First-principles data

We ran PET-OMAD-S (machine-learned potential) on O₃SnTi in Amm2, #38 and found that its volume of the conventional unit cell (10 atoms) is 123.8 Å³ and its volume per atom is 12.38 Å³.
We ran HSE06 on F₅GaLi₂ in P4/mmm, #123 and found that its conventional cell volume is 110.2 Å³, its number of formula units Z is 1 and its volume per atom is 13.77 Å³.
We ran PET-OMat-S (machine-learned potential) on W5HfSi9 in Fmm2 and found that its conventional cell volume is 863.8 Å³ and its number of formula units Z is 4.
We ran rVV10 on C₆N₆Se₃ in P2₁/m, #11 and found that its cell volume V is 481.6 Å³ and its number of formula units Z is 2.